Q: What does r2SCAN meta-GGA give for W₂AlSi₃ (P4mm, #99)?
A: The interband ε2 (3 eV) is 17 and the interband ε2 (5 eV) is 25.

Task: estimate the r2SCAN meta-GGA result for LaPd6Cu6 (Immm).
Answer: interband ε2 (0.5 eV) 99, interband ε2 (0.75 eV) 44, interband ε2 (1 eV) 24, interband ε2 (1.25 eV) 24, interband ε2 (1.5 eV) 26 and interband ε2 (2 eV) 18

Task: estimate the r2SCAN+rVV10 result for Sr₉Bi₃N₂ (P3̄m1, #164).
Answer: interband ε2 (0.5 eV) 15, interband ε2 (0.75 eV) 6.9, interband ε2 (1 eV) 7.0, interband ε2 (1.25 eV) 6.9, interband ε2 (1.5 eV) 8.3 and interband ε2 (2 eV) 1.5

Task: estimate the r2SCAN meta-GGA result for Sr₂CaRh₄As₃ (P4̄m2, #115).
Answer: interband ε2 (3 eV) 11 and interband ε2 (5 eV) 5.3

Task: estimate the r2SCAN meta-GGA result for Y₃AuAl₃Sn₂ (P6̄2m, #189).
Answer: interband ε2 (3 eV) 17 and interband ε2 (5 eV) 6.4

Q: What does r2SCAN meta-GGA give for Mg7Al13 (P-3m1)?
A: The interband ε2 (3 eV) is 7.7 and the interband ε2 (5 eV) is 1.7.

Task: estimate the r2SCAN meta-GGA result for SrPdZn₆ (P4/mmm, #123).
Answer: interband ε2 (0.5 eV) 68, interband ε2 (0.75 eV) 42, interband ε2 (1 eV) 35, interband ε2 (1.25 eV) 37, interband ε2 (1.5 eV) 35 and interband ε2 (2 eV) 11

Q: What does r2SCAN meta-GGA give for ScIrSi (P6̄2m, #189)?
A: The interband ε2 (3 eV) is 14 and the interband ε2 (5 eV) is 9.5.

Q: What does r2SCAN meta-GGA give for TiCoRhCu (Pmmm, #47)?
A: The interband ε2 (0.5 eV) is 25, the interband ε2 (0.75 eV) is 21, the interband ε2 (1 eV) is 25, the interband ε2 (1.25 eV) is 34, the interband ε2 (1.5 eV) is 42 and the interband ε2 (2 eV) is 49.

Q: What does r2SCAN+U give for CuMn2O6 (P-31m)?
A: The interband ε2 (3 eV) is 6.5 and the interband ε2 (5 eV) is 7.0.

Q: What does r2SCAN meta-GGA give for Mg₆IrGa₂ (P6̄2m, #189)?
A: The interband ε2 (3 eV) is 14 and the interband ε2 (5 eV) is 3.1.

Task: estimate the r2SCAN meta-GGA result for LaRhGa2 (P21/m).
Answer: interband ε2 (0.5 eV) 63, interband ε2 (0.75 eV) 35, interband ε2 (1 eV) 26, interband ε2 (1.25 eV) 23, interband ε2 (1.5 eV) 23 and interband ε2 (2 eV) 21

Q: What does r2SCAN+rVV10 give for Ba2RhCu (P63/mmc)?
A: The interband ε2 (3 eV) is 7.4 and the interband ε2 (5 eV) is 3.1.

Task: estimate the r2SCAN meta-GGA result for ZrCuSi (P4/nmm).
Answer: interband ε2 (0.5 eV) 16, interband ε2 (0.75 eV) 26, interband ε2 (1 eV) 11, interband ε2 (1.25 eV) 17, interband ε2 (1.5 eV) 15 and interband ε2 (2 eV) 17

Task: estimate the r2SCAN meta-GGA result for Lu₅Ge₃O (P6₃/mcm, #193).
Answer: interband ε2 (0.5 eV) 37, interband ε2 (0.75 eV) 18, interband ε2 (1 eV) 19, interband ε2 (1.25 eV) 19, interband ε2 (1.5 eV) 18 and interband ε2 (2 eV) 13

Task: estimate the r2SCAN meta-GGA result for BaSrAuGe₃ (Fmmm, #69).
Answer: interband ε2 (0.5 eV) 26, interband ε2 (0.75 eV) 30, interband ε2 (1 eV) 17, interband ε2 (1.25 eV) 14, interband ε2 (1.5 eV) 14 and interband ε2 (2 eV) 17

Task: estimate the r2SCAN meta-GGA result for HfTaB₄ (P6/mmm, #191).
Answer: interband ε2 (3 eV) 11 and interband ε2 (5 eV) 9.2

Task: estimate the r2SCAN meta-GGA result for LaPd₃B (P4mm, #99).
Answer: interband ε2 (3 eV) 12 and interband ε2 (5 eV) 7.7

Task: estimate the r2SCAN meta-GGA result for ScIn₂S₄ (Imma, #74).
Answer: interband ε2 (3 eV) 3.6 and interband ε2 (5 eV) 5.7

Task: estimate the r2SCAN meta-GGA result for TlPdTeO₆ (P3̄1c, #163).
Answer: interband ε2 (3 eV) 3.5 and interband ε2 (5 eV) 4.9

Q: What does r2SCAN meta-GGA give for Ca₂Ga₂Si (C2/m, #12)?
A: The interband ε2 (0.5 eV) is 28, the interband ε2 (0.75 eV) is 21, the interband ε2 (1 eV) is 19, the interband ε2 (1.25 eV) is 15, the interband ε2 (1.5 eV) is 13 and the interband ε2 (2 eV) is 17.

Q: What does r2SCAN meta-GGA give for Ta₄WIr₅ (P4/mmm, #123)?
A: The interband ε2 (0.5 eV) is 31, the interband ε2 (0.75 eV) is 20, the interband ε2 (1 eV) is 10, the interband ε2 (1.25 eV) is 7.2, the interband ε2 (1.5 eV) is 7.0 and the interband ε2 (2 eV) is 17.

Q: What does r2SCAN meta-GGA give for ScCoBN (P4/nmm)?
A: The interband ε2 (0.5 eV) is 13, the interband ε2 (0.75 eV) is 19, the interband ε2 (1 eV) is 27, the interband ε2 (1.25 eV) is 20, the interband ε2 (1.5 eV) is 20 and the interband ε2 (2 eV) is 14.

Q: What does r2SCAN meta-GGA give for Hf₅ZrIn₆ (Cmmm, #65)?
A: The interband ε2 (3 eV) is 16 and the interband ε2 (5 eV) is 12.

Task: estimate the r2SCAN meta-GGA result for Sc3Ir2Zn (Cmmm).
Answer: interband ε2 (3 eV) 8.7 and interband ε2 (5 eV) 14

Q: What does r2SCAN+rVV10 give for BaYbCdSb₂ (Cmc2₁, #36)?
A: The interband ε2 (3 eV) is 15 and the interband ε2 (5 eV) is 6.9.

Task: estimate the r2SCAN meta-GGA result for CaPdPtIn₂ (P4/nmm, #129).
Answer: interband ε2 (0.5 eV) 76, interband ε2 (0.75 eV) 63, interband ε2 (1 eV) 43, interband ε2 (1.25 eV) 31, interband ε2 (1.5 eV) 22 and interband ε2 (2 eV) 11

Task: estimate the r2SCAN meta-GGA result for Nd₂ReC₂ (Pnma, #62).
Answer: interband ε2 (0.5 eV) 31, interband ε2 (0.75 eV) 24, interband ε2 (1 eV) 20, interband ε2 (1.25 eV) 21, interband ε2 (1.5 eV) 20 and interband ε2 (2 eV) 15

Task: estimate the r2SCAN meta-GGA result for TiNiRhSn (F4̄3m, #216).
Answer: interband ε2 (3 eV) 24 and interband ε2 (5 eV) 9.6

Task: estimate the r2SCAN meta-GGA result for CaAgAuIn (F4̄3m, #216).
Answer: interband ε2 (0.5 eV) 56, interband ε2 (0.75 eV) 45, interband ε2 (1 eV) 38, interband ε2 (1.25 eV) 37, interband ε2 (1.5 eV) 27 and interband ε2 (2 eV) 7.6